{"formula": "(0001) HgPt₂Te₃ surface", "sg": "P-3m1", "xc": "r2SCAN+rVV10", "E_vac − E_VBM [eV]": 4.9}
{"formula": "Zr2NiS4", "sg": "Cm", "case": "(010) surface, 3.6 Å film", "xc": "r2SCAN", "E_vac − E_VBM [eV]": 5.4}
{"formula": "GeSiS3", "sg": "P21/c", "case": "(010) surface, ending in S over Ge, from the bulk band edges", "xc": "r2SCAN+rVV10", "E_vac − E_VBM [eV]": 6.4}
{"formula": "(110) stannite-type Cu₂HgSiTe₄ surface", "case": "terminated by a half-occupied layer of Cu, with Te beneath, from the bulk band edges", "xc": "HSE06", "E_vac − E_VBM [eV]": 5.4}